crystal & space group & method & Sommerfeld coefficient γ [mJ/(mol K²)] \\
\hline
Sc$_4$TiNbIn$_6$ & I4/mmm, No. 139 & PBEsol+DMFT & 37.04 \\